DFT results

Rb4Au2SbP [Amm2] / r2SCAN+rVV10 / bulk modulus K: 21 GPa
Pd8YBaB2 [P6/mmm] / r²SCAN / bulk modulus K: 130 GPa
GaNi3Ti4 [R-3m] / r²SCAN / bulk modulus K: 154 GPa
Sn2CaSrAs2 [P4mm] / r2SCAN+rVV10 / bulk modulus K: 46 GPa
PdRhSr2Ba6 [Fm-3m] / r²SCAN / bulk modulus K: 15 GPa
orthorhombic Sr2Ge / r²SCAN / bulk modulus K: 30 GPa
Ti6GaGe [P-6m2] / r²SCAN / bulk modulus K: 131 GPa
SbB3O6 [C2] / r²SCAN / bulk modulus K: 57 GPa
Li2YO6I [R-3] / GGA-PBEsol / bulk modulus K: 111 GPa
Mo3Nb2 [P4/mmm] / r²SCAN / bulk modulus K: 234 GPa
TaHfC2 [R-3m] / r²SCAN / bulk modulus K: 294 GPa
MoSSe [Pnma] / GGA-PBEsol / bulk modulus K: 124 GPa
CrTlLiO4 [P63] / r²SCAN / bulk modulus K: 32 GPa
Ta2NbSiC4 [P3m1] / HSE06 / bulk modulus K: 220 GPa
GaNi7Ca2P3 [I-4m2] / r²SCAN / bulk modulus K: 141 GPa
AlGaPSb [P2221] / PET-MAD-S 1.6 (machine-learned potential) / bulk modulus K: 62 GPa
Sc3YC2Se2 [P3m1] / r²SCAN / bulk modulus K: 117 GPa
Y2NS [R-3m] / r²SCAN / bulk modulus K: 126 GPa
ordered RuAs1.5P0.5 [Pm] / r²SCAN / bulk modulus K: 171 GPa
BaFeTeO6 [P312] / r2SCAN+U / bulk modulus K: 93 GPa
Ni3MgLi2O8 [P63mc] / r²SCAN / bulk modulus K: 137 GPa
RhLaSe3 [Pnma] / r²SCAN / bulk modulus K: 85 GPa
RhSrAs [P63/mmc] / GGA-PBEsol / bulk modulus K: 81 GPa
Mo2FeCsO8 [P-3] / r2SCAN+U / bulk modulus K: 15 GPa
Al2CrV5 [I4/mmm] / r²SCAN / bulk modulus K: 155 GPa
V5O6 [R-3] / r2SCAN+U / bulk modulus K: 180 GPa
NiZrAs [Pnma] / r²SCAN / bulk modulus K: 171 GPa
Sc5Y2 [C2/m] / r²SCAN / bulk modulus K: 48 GPa
Ga2Ru2Sr2C [C2/m] / r²SCAN / bulk modulus K: 49 GPa
InCo2MnN [P4/mmm] / r²SCAN / bulk modulus K: 178 GPa
cubic CaF2 / PET-MAD, Reuss's bound at 300 K, on a structure that the potential relaxed and DFT didn't / bulk modulus K: 81 GPa [experimental value: bulk modulus = 82.74 GPa]
ordered NbW0.5Mo0.5 [Fm-3m] / SevenNet-l3i5 (machine-learned potential) / bulk modulus K: 228 GPa